Calculated properties

Formula, Symmetry, System, Theory, Result
MgCdSeS, "P3m1, no. 156", -, r2SCAN and r2SCAN+rVV10, highest infrared-active longitudinal optical mode frequency 385 cm-1
K2ThSeS2, "C2/m, no. 12", "Th-on-K antisite, crystallographic site 2d, (x, y, z) = (0, 0.5, 0.5)", r2SCAN+rVV10 with HSE06 band edges, transition level ε(0/-) measured from the VBM 3.46 eV; transition level ε(0/-) measured down from the CBM 0.21 eV